Calculations on monoclinic Cs3NpCl8 [Cc, No. 9] with r²SCAN+U yield a volume per atom of 35 A^3/atom.